Task: estimate the r2SCAN+rVV10 with HSE06 band edges result for P63/mmc Ti2AlC(0001) on P4/nmm NaMgAs(001) (remark: this method failed a lab check: a barrier's change between two metals on one substrate).
Answer: Schottky barrier Φn -0.160 eV and Schottky barrier Φp 1.92 eV

Q: What does r2SCAN with HSE06 band edges give for PdCoO₂/ZnTe (001) (remark: this method failed a lab check: a barrier's change between two contacts on one III–V crystal; this method failed a lab check: a barrier's change between two nitrides or other such compounds on Si or Ge)?
A: The Schottky barrier Φn is 1.73 eV and the Schottky barrier Φp is 0.225 eV.

Q: What does r2SCAN+rVV10 with HSE06 band edges give for the Cd (0001)/CaWO₄ (001) (scheelite type) interface?
A: The Schottky barrier Φn is 0.87 eV.

Q: What does r2SCAN+rVV10 with HSE06 band edges give for the Ti (101̄1) [P6₃/mmc]/Bi₁₂GeO₂₀ (110) [I23] contact (remark: this method failed a lab check: a barrier's change between two metals on one substrate)?
A: The Schottky barrier Φn is 1.11 eV and the Schottky barrier Φp is 2.26 eV.